DFT results

monoclinic Cu3GaO6 (C2/m) by r2SCAN+rVV10 -> density ρ 5.93 g/cm^3, E_hull (compound itself excluded from the hull) 75 meV per atom, cohesive energy 4.22 eV atom⁻¹, density of states at the Fermi energy 0.05 per eV per atom
tetragonal PrIrP (I4_1md), (001) face, outermost layer Pr, subsurface Ir by r²SCAN -> workfunction 2.37 eV
KSbSeS (P-1), at 300 K by r2SCAN+rVV10 -> phonon frequency at 50% of cumulative κ_lat (grain size 100 nm) 34 cm^-1, phonon frequency at 90% of cumulative κ_lat (grain size 100 nm) 125 cm^-1
YAg6Sn6 (Immm) by r²SCAN -> mean net atomic charge of Y from Bader analysis 1.58 e, mean net atomic charge of Ag from Bader analysis -0.20 e, mean net atomic charge of Sn from Bader analysis -0.06 e